Task: estimate the r2SCAN meta-GGA result for GaCr2Se4 in Fd-3m, cubic.
Answer: 4s-projected electron count per Ga site in the occupied bands 1.2, normalized first moment of the occupied Ga 4s projected density of states about E_F -7.90 eV, 4p-projected electron count per Ga site in the occupied bands 1.6, 3d-projected electron count per Cr site in the occupied bands 4.7, normalized first moment of the occupied Cr 3d projected density of states about E_F -2.93 eV and 4p-projected electron count per Se site in the occupied bands 4.6

Task: estimate the r2SCAN meta-GGA result for RbNa3Pa4O12 in Im-3.
Answer: 4p-projected electron count per Rb site in the occupied bands 5.9, centroid of the occupied Rb 4p PDOS (E_VBM = 0) -8.94 eV, 6d-projected electron count per Pa site in the occupied bands 1.6, centroid of the occupied Pa 6d PDOS (E_VBM = 0) -2.77 eV, 5f-projected electron count per Pa site in the occupied bands 1.5 and centroid of the occupied Pa 5f PDOS (E_VBM = 0) -1.55 eV

Q: What does r2SCAN meta-GGA give for Ba2RhZn3Sn4 in P-4m2, tetragonal?
A: The 5s-projected electron count per Sn site in the occupied bands is 1.7, the normalized first moment of the occupied Sn 5s projected density of states about E_F is -7.38 eV, the 5p-projected electron count per Sn site in the occupied bands is 3.4 and the normalized first moment of the occupied Sn 5p projected density of states about E_F is -2.61 eV.

Task: estimate the r²SCAN+rVV10 result for CsNa2LaCl6 in R3.
Answer: 5p-projected electron count per Cs site in the occupied bands 6.0, centroid of the occupied Cs 5p PDOS (E_VBM = 0) -5.66 eV, 5d-projected electron count per La site in the occupied bands 1.5, 4f-projected electron count per La site in the occupied bands 0.2, centroid of the occupied La 4f PDOS (E_VBM = 0) -0.66 eV and 3p-projected electron count per Cl site in the occupied bands 5.6

Task: estimate the r²SCAN+rVV10 result for RbScInTe3 in P21/m.
Answer: 4p-projected electron count per Rb site in the occupied bands 6.0, normalized first moment of the occupied Rb 4p projected density of states about E_F -11.53 eV, 3d-projected electron count per Sc site in the occupied bands 1.7, normalized first moment of the occupied Sc 3d projected density of states about E_F -2.02 eV, 5s-projected electron count per In site in the occupied bands 1.2 and normalized first moment of the occupied In 5s projected density of states about E_F -5.07 eV

Q: What does r2SCAN meta-GGA give for La2YPt2AgIn3 in Amm2, orthorhombic?
A: The 5d-projected electron count per Pt site in the occupied bands is 9.0, the normalized first moment of the occupied Pt 5d projected density of states about E_F is -3.25 eV, the 4d-projected electron count per Ag site in the occupied bands is 9.7, the normalized first moment of the occupied Ag 4d projected density of states about E_F is -5.49 eV, the 5s-projected electron count per In site in the occupied bands is 1.2 and the normalized first moment of the occupied In 5s projected density of states about E_F is -5.65 eV.

Q: What does r²SCAN+rVV10 give for Cd3BeTe4 in P-43m, cubic?
A: The 4d-projected electron count per Cd site in the occupied bands is 10, the centroid of the occupied Cd 4d PDOS (E_VBM = 0) is -8.31 eV, the 5s-projected electron count per Te site in the occupied bands is 1.8, the centroid of the occupied Te 5s PDOS (E_VBM = 0) is -10.84 eV, the 5p-projected electron count per Te site in the occupied bands is 4.8 and the centroid of the occupied Te 5p PDOS (E_VBM = 0) is -2.12 eV.

Task: estimate the r²SCAN+rVV10 result for Ni2ZrTe3 in P21/m.
Answer: 3d-projected electron count per Ni site in the occupied bands 8.9, normalized first moment of the occupied Ni 3d projected density of states about E_F -1.88 eV, 4d-projected electron count per Zr site in the occupied bands 3.1, normalized first moment of the occupied Zr 4d projected density of states about E_F -2.60 eV, 5s-projected electron count per Te site in the occupied bands 1.8 and normalized first moment of the occupied Te 5s projected density of states about E_F -11.54 eV

Task: estimate the r2SCAN meta-GGA result for Zr2Pt2AlSb in I-42d, tetragonal.
Answer: 5s-projected electron count per Sb site in the occupied bands 1.6, centroid of the occupied Sb 5s PDOS (E_VBM = 0) -9.93 eV, 5p-projected electron count per Sb site in the occupied bands 3.6 and centroid of the occupied Sb 5p PDOS (E_VBM = 0) -3.36 eV

Task: estimate the r2SCAN meta-GGA result for Zn7V3O12(SO4)(OH)3 in P63mc, hexagonal.
Answer: 3d-projected electron count per Zn site in the occupied bands 9.9, centroid of the occupied Zn 3d PDOS (E_VBM = 0) -4.24 eV, 3d-projected electron count per V site in the occupied bands 2.9, centroid of the occupied V 3d PDOS (E_VBM = 0) -3.34 eV, 1s-projected electron count per H site in the occupied bands 0.3 and centroid of the occupied H 1s PDOS (E_VBM = 0) -5.65 eV

Q: What does r2SCAN meta-GGA give for DyMn12 in I-4m2, tetragonal?
A: The 5d-projected electron count per Dy site in the occupied bands is 2.5, the normalized first moment of the occupied Dy 5d projected density of states about E_F is -2.27 eV, the 3d-projected electron count per Mn site in the occupied bands is 5.6 and the normalized first moment of the occupied Mn 3d projected density of states about E_F is -3.38 eV.

Q: What does r2SCAN meta-GGA give for Pb4IF7 in Cmcm, orthorhombic?
A: The 6s-projected electron count per Pb site in the occupied bands is 1.9, the centroid of the occupied Pb 6s PDOS (E_VBM = 0) is -5.58 eV, the 6p-projected electron count per Pb site in the occupied bands is 0.8, the centroid of the occupied Pb 6p PDOS (E_VBM = 0) is -3.93 eV, the 5p-projected electron count per I site in the occupied bands is 5.4 and the centroid of the occupied I 5p PDOS (E_VBM = 0) is -0.77 eV.